Simulation summary

We ran r2SCAN on intermetallic La₃Ir₇Zn₂ (R3̄m, no. 166) and found that its states at the Fermi level per eV per atom of its element (La 5d) is 0.31, its states at the Fermi level per eV per atom of its element (La 4f) is 0.049, its states at the Fermi level per eV per atom of its element (Ir 5d) is 0.38 and its states at the Fermi level per eV per atom of its element (Zn 3d) is 0.014. We ran r2SCAN on FeCo5Ir6 (P2/m) and found that its states at the Fermi level per eV per atom of its element (Fe 3d) is 0.44, its states at the Fermi level per eV per atom of its element (Co 3d) is 0.82 and its states at the Fermi level per eV per atom of its element (Ir 5d) is 0.68. We ran r2SCAN on the yttrium cobalt germanide Y₂CoGe₃ (Cm, no. 8) and found that its states at the Fermi level per eV per atom of its element (Y 4d) is 0.57, its states at the Fermi level per eV per atom of its element (Co 3d) is 0.81, its states at the Fermi level per eV per atom of its element (Ge 4s) is 0.035 and its states at the Fermi level per eV per atom of its element (Ge 4p) is 0.24. We ran r2SCAN on intermetallic NbWMo (Fmm2, no. 42) and found that its states at the Fermi level per eV per atom of its element (Nb 4d) is 0.41, its states at the Fermi level per eV per atom of its element (W 5d) is 0.35 and its states at the Fermi level per eV per atom of its element (Mo 4d) is 0.40. We ran r2SCAN on intermetallic Mg₃AlSn₂ (Cmmm, no. 65) and found that its states at the Fermi level per eV per atom of its element (Al 3p) is 0.33, its states at the Fermi level per eV per atom of its element (Sn 5s) is 0.071 and its states at the Fermi level per eV per atom of its element (Sn 5p) is 0.44. When 2H-NbSe2 (P63/mmc) is calculated with r2SCAN+rVV10, the states at the Fermi level per eV per atom of its element (Nb 4d) is 0.74 and the states at the Fermi level per eV per atom of its element (Se 4p) is 0.10. We ran r2SCAN on the tantalum vanadium zinc nitride Ta₂V₄Zn₃N₃ (C2/c, no. 15) and found that its states at the Fermi level per eV per atom of its element (Ta 5d) is 0.52, its states at the Fermi level per eV per atom of its element (V 3d) is 0.94, its states at the Fermi level per eV per atom of its element (Zn 3d) is 0.022 and its states at the Fermi level per eV per atom of its element (N 2p) is 0.091. We ran r2SCAN on intermetallic CaRh₂Bi₂ (P2₁/m, no. 11) and found that its states at the Fermi level per eV per atom of its element (Ca 3d) is 0.27, its states at the Fermi level per eV per atom of its element (Rh 4d) is 0.73, its states at the Fermi level per eV per atom of its element (Bi 6s) is 0.057 and its states at the Fermi level per eV per atom of its element (Bi 6p) is 0.46. We ran r2SCAN+rVV10 on the thallium uranium telluride Tl₄UTe₅ (I4/m, no. 87) and found that its states at the Fermi level per eV per atom of its element (Tl 6s) is 0.19, its states at the Fermi level per eV per atom of its element (Tl 6p) is 0.063, its states at the Fermi level per eV per atom of its element (U 6d) is 0.29, its states at the Fermi level per eV per atom of its element (U 5f) is 1.17, its states at the Fermi level per eV per atom of its element (Te 5s) is 0.012 and its states at the Fermi level per eV per atom of its element (Te 5p) is 0.37. When intermetallic MoPt₂Cu (P4/mmm, no. 123) is calculated with r2SCAN, the states at the Fermi level per eV per atom of its element (Mo 4d) is 0.90, the states at the Fermi level per eV per atom of its element (Pt 5d) is 0.42 and the states at the Fermi level per eV per atom of its element (Cu 3d) is 0.16. When PtGaCrO6 (P42nm) is calculated with r2SCAN, the states at the Fermi level per eV per atom of its element (Pt 5d) is 0.098, the states at the Fermi level per eV per atom of its element (Ga 4s) is 0.002, the states at the Fermi level per eV per atom of its element (Ga 4p) is 0.003, the states at the Fermi level per eV per atom of its element (Cr 3d) is 0.21 and the states at the Fermi level per eV per atom of its element (O 2p) is 0.062. When the rhenium cobalt phosphide Re₅Co₂P₁₂ (Pnnm, no. 58) is calculated with r2SCAN, the states at the Fermi level per eV per atom of its element (Re 5d) is 0.38, the states at the Fermi level per eV per atom of its element (Co 3d) is 0.47 and the states at the Fermi level per eV per atom of its element (P 3p) is 0.12.